DFT results

Task: estimate the r2SCAN+U result for Ag<sub>2</sub>MnF<sub>8</sub> (P-3m1, no. 164).
Answer: E<sub>f</sub> -1.80 eV/atom

Task: estimate the r2SCAN result for Hf3Zr3FeGa2 (P-62m).
Answer: magnitude of the Fe spin magnetic moment with spin-orbit coupling 1.35 μ_B

Q: What does r2SCAN+rVV10 give for melt-quenched amorphous SiBNH (atomic ratio Si:B:N:H = 15:22:31:32, mass density 1.967 g cm⁻³) (remark: a learned potential made the glass; this method failed its lab check; its conductivities tend to be low)?
A: The k<sub>AF</sub> (T = 100 K) is 0.320 W/mK, the k<sub>AF</sub> (T = 150 K) is 0.470 W/mK, the k<sub>AF</sub> (T = 200 K) is 0.588 W/mK, the k<sub>AF</sub> (T = 250 K) is 0.682 W/mK, the k<sub>AF</sub> (T = 400 K) is 0.871 W/mK and the k<sub>AF</sub> (T = 500 K) is 0.947 W/mK.

Task: estimate the r2SCAN result for La2Pt3Zn5 (Ibam).
Answer: principal EFG component V<sub>zz</sub> at the La site 6.15 ×10²¹ V/m², unsigned quadrupole coupling constant (QCC) of La 30.6 MHz and La NQR frequency ν<sub>NQR</sub> (highest line) 6.53 MHz

Task: estimate the r2SCAN result for Ca<sub>3</sub>Cd<sub>8</sub> (Immm, no. 71).
Answer: E<sub>f</sub> -0.31 eV/atom

Q: What does r2SCAN and r2SCAN+rVV10 give for Sn<sub>4</sub>SeS<sub>3</sub> (Pm, no. 6)?
A: The frequency of the highest polar LO mode is 293 1/cm.

Task: estimate the r2SCAN+rVV10 result for MgAl2Te2Se2 (P1).
Answer: electron m* at 6° relative to [1−10] 0.37 m0, electron m* at 3° relative to [110] 0.38 m0 and electron effective mass m<sub>e</sub>* at 5° from the (001) normal 0.78 m0

Task: estimate the r2SCAN result for La2Cu3Ga4Al (P-4m2).
Answer: E<sub>f</sub> -0.54 eV/atom

Q: What does rev-vdW-DF2 give for vanadium ditelluride (VTe<sub>2</sub>) (P6<sub>3</sub>mc, no. 186) (biaxially strained by +1.5% in the (0001) plane) (remark: doubtful)?
A: The net spin moment is 0.29 Bohr magnetons per atom.

Q: What does r2SCAN give for Cr<sub>4</sub>GaAl (P4/mmm, no. 123)?
A: The elastic tensor component C<sub>11</sub> is 226 GPa, the elastic tensor component C<sub>12</sub> is 67.5 GPa, the elastic tensor component C<sub>13</sub> is 47.9 GPa, the elastic tensor component C<sub>33</sub> is 182 GPa, the elastic tensor component C<sub>44</sub> is 134 GPa and the elastic tensor component C<sub>66</sub> is 135 GPa.

Task: estimate the r2SCAN+rVV10 result for NaHAt (P-1, no. 2).
Answer: number of 1s electrons per hydrogen atom in filled states 1.0, normalized first moment of the occupied H 1s projected density of states about the VBM -5.35 eV, number of 6p electrons per astatine atom in filled states 5.7 and normalized first moment of the occupied At 6p projected density of states about the VBM -0.92 eV

Q: What does r2SCAN give for Nb5VAl2 (I4/mmm)?
A: The density of states N(E) averaged over approximately E<sub>F</sub> ± 0.4 eV is 0.699 states/eV per atom, the highest Gamma-point phonon wavenumber of the calculated cell is 321.3 1/cm and the E<sub>mix</sub> (ref. V<sub>3</sub>Al and Nb<sub>3</sub>Al, both P4/mmm) is 29.23 meV atom⁻¹.

Q: What does r2SCAN give for Y<sub>2</sub>Hf<sub>2</sub>N<sub>3</sub> (R-3m, no. 166)?
A: The net spin moment is 0.00 Bohr magnetons per atom.

Q: What does r2SCAN give for the 119Sn Mössbauer spectrum of pyrochlore dysprosium stannate?
A: The δ(Sn) relative to CaSnO<sub>3</sub> or SnO<sub>2</sub> is 0.11 mm/s, the quadrupolar splitting for Sn is -0.81 mm/s, the principal EFG component V<sub>zz</sub> at the Sn site is 9.77 ×10²¹ V/m² and the asymmetry parameter η of the Sn EFG tensor is 0.00.

Task: estimate the r2SCAN result for Mg<sub>4</sub>HgPbSe<sub>4</sub>Te<sub>2</sub> (Cm, no. 8).
Answer: E<sub>f</sub> -0.99 eV/atom

Task: estimate the HSE06+SOC result for holes in the valence band of LiMgAsO<sub>4</sub> (Pnma, no. 62).
Answer: (PF/τ)_max (300 K) 8.1 ×10¹⁰ W/(m K² s), (PF/τ)_max (600 K) 18 ×10¹⁰ W/(m K² s) and (PF/τ)_max (900 K) 22 ×10¹⁰ W/(m K² s)

Task: estimate the r2SCAN result for TaVIrPt (Pmmm, no. 47).
Answer: unscreened Drude plasma energy 4.61 eV, unscreened plasma energy (minimum over polarisation directions) 4.34 eV, energy of the lowest plasmon mode 14.31 eV, percentage of solar radiation absorbed by an opaque slab 41 %, VLT (10 nm film) 15 % and hyperbolic window width 0.00 eV

Task: estimate the HSE06 result for Ag<sub>2</sub>In<sub>3</sub>Bi(110) surface (Fmm2, no. 42) (slab thickness = 7.4 Å).
Answer: density of states N(E) averaged over approximately E<sub>F</sub> ± 0.2 eV 0.319 states/eV per atom

Task: estimate the r2SCAN result for Ba<sub>4</sub>YZn<sub>5</sub> (P4/mmm, no. 123).
Answer: hyperbolic window width 0.00 eV and mean interband ε″ (800–2500 nm) 29

Task: estimate the r2SCAN result for FrGaO<sub>2</sub> (Ima2, no. 46).
Answer: density of states effective mass for electrons 0.28 m0, effective conduction band density of states (300 K) 3.7e+18 cm⁻³, energy offset of the second conduction band from the first 3.11 eV, valence-band hole effective mass 3.6 m0, m<sub>h</sub>* (DOS) 9.4 m0 and N<sub>v</sub> at 300 K 7.2e+20 cm⁻³

Task: estimate the r2SCAN+rVV10 with HSE06 band edges result for a silicon substitutional on aluminum (Si<sub>Al</sub>) in defect chalcopyrite CdAl<sub>2</sub>Te<sub>4</sub> (2b site (0, 0, 0.5)).
Answer: (1+/0) level relative to the valence band maximum 1.76 eV, (1+/0) level's depth below the conduction band minimum 0.81 eV, (0/1-) level relative to the valence band maximum 1.97 eV and (0/1-) level's depth below the conduction band minimum 0.60 eV

Q: What does r2SCAN+rVV10 give for the (0001) surface of Ta2CAs2 (R-3m)?
A: The surface energy γ is 0.74 J/m2.

Q: What does r2SCAN give for CuMnAsS<sub>4</sub> (Imma, no. 74)?
A: The resistivity–mean free path product along the worst axis is 45.3 ×10⁻¹⁶ Ω m² and the degree of transport spin polarisation is 93 %.

Task: estimate the G₀W₀@r2SCAN result for HfTi<sub>3</sub>O<sub>8</sub> (P-1, no. 2).
Answer: calculated minimum direct G0W0 band gap without excitonic effects 4.23 eV